Computed values

CaMg4Pd5 intermetallic (P4/mmm, #123); r2SCAN meta-GGA; mean Bader atomic volume of calcium 13.2 Å^3; mean Bader atomic volume of magnesium 5.6 Å^3; mean Bader atomic volume of palladium 26.4 Å^3
radium aluminum chloride RaAl2Cl8 (P2/c, #13); r2SCAN+rVV10; mean Bader atomic volume of radium 31.2 Å^3; mean Bader atomic volume of aluminum 4.5 Å^3; mean Bader atomic volume of chlorine 34.6 Å^3
magnesium nickel rhodium nitride MgNi2RhN (P4/mmm, #123); r2SCAN meta-GGA; mean Bader atomic volume of magnesium 5.3 Å^3; mean Bader atomic volume of nickel 13.0 Å^3; mean Bader atomic volume of rhodium 18.9 Å^3; mean Bader atomic volume of nitrogen 7.8 Å^3
lanthanum rhodium phosphide La6Rh3P (P21/m, #11); r2SCAN meta-GGA; mean Bader atomic volume of lanthanum 26.3 Å^3; mean Bader atomic volume of rhodium 32.6 Å^3; mean Bader atomic volume of phosphorus 33.3 Å^3
Pd5InSn intermetallic (P4/mmm, #123); r2SCAN meta-GGA; mean Bader atomic volume of palladium 17.9 Å^3; mean Bader atomic volume of indium 14.8 Å^3; mean Bader atomic volume of tin 17.0 Å^3
Ca2La2PdPt2 (C2/m); r2SCAN meta-GGA; mean Bader atomic volume of calcium 17.4 Å^3; mean Bader atomic volume of lanthanum 25.2 Å^3; mean Bader atomic volume of palladium 38.5 Å^3; mean Bader atomic volume of platinum 38.3 Å^3
C16H28O2S2Si4 (P-1, #2); r2SCAN+rVV10; mean Bader atomic volume of hydrogen 7.2 Å^3; mean Bader atomic volume of silicon 4.0 Å^3; mean Bader atomic volume of carbon 13.7 Å^3; mean Bader atomic volume of oxygen 17.3 Å^3; mean Bader atomic volume of sulfur 24.8 Å^3
barium tin sulfide BaSn3S6 (P21/m, #11); r2SCAN+rVV10; mean Bader atomic volume of barium 25.1 Å^3; mean Bader atomic volume of tin 17.5 Å^3; mean Bader atomic volume of sulfur 27.8 Å^3
Sr2Nb2O7 (Cmc21); r2SCAN meta-GGA; mean Bader atomic volume of strontium 16.5 Å^3; mean Bader atomic volume of niobium 9.2 Å^3; mean Bader atomic volume of oxygen 14.5 Å^3
europium osmium oxide EuOsO4 (P-1, #2); r2SCAN meta-GGA; mean Bader atomic volume of europium 15.5 Å^3; mean Bader atomic volume of osmium 10.7 Å^3; mean Bader atomic volume of oxygen 12.5 Å^3
Hf3Ni2IrGa3 intermetallic (P-62m, #189); r2SCAN meta-GGA; mean Bader atomic volume of hafnium 13.7 Å^3; mean Bader atomic volume of nickel 17.2 Å^3; mean Bader atomic volume of iridium 21.3 Å^3; mean Bader atomic volume of gallium 15.1 Å^3
scandium nickel phosphide Sc3Ni6P5 (Pmmn, #59); r2SCAN meta-GGA; mean Bader atomic volume of scandium 10.3 Å^3; mean Bader atomic volume of nickel 11.6 Å^3; mean Bader atomic volume of phosphorus 16.7 Å^3
BaInF6 (P2/c); r2SCAN meta-GGA; mean Bader atomic volume of barium 23.5 Å^3; mean Bader atomic volume of indium 11.7 Å^3; mean Bader atomic volume of fluorine 14.6 Å^3
Mg5Zn intermetallic (Amm2, #38); r2SCAN meta-GGA; mean Bader atomic volume of magnesium 12.4 Å^3; mean Bader atomic volume of zinc 38.8 Å^3
KNiAsF6 (P3, #143); r2SCAN+U; mean Bader atomic volume of potassium 20.3 Å^3; mean Bader atomic volume of nickel 9.4 Å^3; mean Bader atomic volume of arsenic 12.9 Å^3; mean Bader atomic volume of fluorine 15.6 Å^3
rubidium potassium silver arsenide RbKAgAs (P21/m, #11); r2SCAN+rVV10; mean Bader atomic volume of rubidium 28.9 Å^3; mean Bader atomic volume of potassium 23.0 Å^3; mean Bader atomic volume of silver 30.0 Å^3; mean Bader atomic volume of arsenic 40.1 Å^3